YMn6Sn4Ge2 in #191
functional: PW91
remark: other calculations of this phase find no net moment
net magnetic moment: 12.26 μB/formula unit

AlB in #160
functional: DFT (r2SCAN)
magnetic moment: 0.00 μB per formula unit